DFT results

[r2SCAN + SOC] C40 CrSi2 in #180, positive charge carriers (holes) (remark: The undoped crystal's own electrons and holes change the coefficient by 10 μV/K or more up to 10¹⁹ per cm³ at 600 K and up to 10²⁰ at 900 K, and the second set's often at heavier doping and lower temperature too. Those values hang on the gap, and on giving electrons and holes the same relaxation time. HSE06 gives these bands a gap of 1.37 eV): maximum power factor per unit relaxation time (PF/τ) at 300 K = 16 ×10¹⁰ W/(m K² s), maximum power factor per unit relaxation time (PF/τ) at 600 K = 45 ×10¹⁰ W/(m K² s), maximum power factor per unit relaxation time (PF/τ) at 900 K = 63 ×10¹⁰ W/(m K² s)